RbCaNpCl$_{6}$ in P-31c
functional: r²SCAN+U
neptunium site moment: 3.70 Bohr magnetons

FePdTe4 in P2/m
functional: r²SCAN+rVV10
magnitude of m$_{s}$(Fe) with SOC: 2.67 Bohr magnetons

α-TiNBr in Pmmn
functional: r²SCAN+rVV10
in-plane electron effective mass: 0.28 mₑ
electron density-of-states effective mass: 1.3 mₑ
N$_{C}$ (300 K): 3.6e+19 cm^-3
energy of the next conduction band above the lowest one: 1.26 eV
m$_{h}$*: 0.40 mₑ
in-plane m$_{h}$*: 0.27 mₑ

SrAu$_{2}$SnSe$_{4}$ in I222, holes
functional: HSE06 + SOC
maximum PF/τ at 300 K: 3.9 ×10¹⁰ W/(m K² s)
maximum PF/τ at 600 K: 9.8 ×10¹⁰ W/(m K² s)
maximum PF/τ at 900 K: 16 ×10¹⁰ W/(m K² s)